First-principles data

[r2SCAN meta-GGA] SrPdPt2Ga4 in R-3m: energy above hull = 105 meV/atom, cohesive energy = 4.27 eV/atom, states at Fermi level = 0.28 per eV per atom, unenhanced Sommerfeld coefficient = 5.36 mJ/(mol K²), density = 9.63 g/cm³, formation energy with spin-orbit coupling = -0.679 eV/atom
[r2SCAN meta-GGA] triclinic Mg5Al in P1: energy above hull = 31 meV/atom, cohesive energy = 2.00 eV/atom, states at Fermi level = 0.39 per eV per atom, unenhanced Sommerfeld coefficient = 5.46 mJ/(mol K²), density = 1.93 g/cm³
[r2SCAN meta-GGA] Cu3Pd13S7 in R3m: energy above hull = 1 meV/atom, cohesive energy = 4.05 eV/atom, states at Fermi level = 0.21 per eV per atom, unenhanced Sommerfeld coefficient = 11.5 mJ/(mol K²), density = 8.44 g/cm³
[r2SCAN meta-GGA] triclinic V2Pd5Au5 in P-1: energy above hull = 24 meV/atom, cohesive energy = 4.08 eV/atom, states at Fermi level = 0.56 per eV per atom, unenhanced Sommerfeld coefficient = 15.7 mJ/(mol K²), density = 14.07 g/cm³, formation energy with spin-orbit coupling = -0.183 eV/atom
[r2SCAN meta-GGA] LaScFe2Ge2C in Cm: energy above hull = 92 meV/atom, cohesive energy = 5.13 eV/atom, states at Fermi level = 0.24 per eV per atom, unenhanced Sommerfeld coefficient = 3.92 mJ/(mol K²), density = 6.35 g/cm³
[r2SCAN meta-GGA] orthorhombic Ir3Ga in Imm2: energy above hull = 71 meV/atom, cohesive energy = 6.20 eV/atom, states at Fermi level = 0.78 per eV per atom, unenhanced Sommerfeld coefficient = 7.40 mJ/(mol K²), density = 18.94 g/cm³, formation energy with spin-orbit coupling = -0.144 eV/atom
[r2SCAN meta-GGA] Ba4YPu3O12 in Im-3m: energy above hull = 37 meV/atom, cohesive energy = 6.12 eV/atom, states at Fermi level = 0.76 per eV per atom, unenhanced Sommerfeld coefficient = 36.0 mJ/(mol K²), density = 7.78 g/cm³, formation energy with spin-orbit coupling = -3.355 eV/atom
[r2SCAN meta-GGA] orthorhombic LaZn4Ga2 in Cmmm: energy above hull = 57 meV/atom, cohesive energy = 2.59 eV/atom, states at Fermi level = 0.30 per eV per atom, unenhanced Sommerfeld coefficient = 4.97 mJ/(mol K²), density = 7.12 g/cm³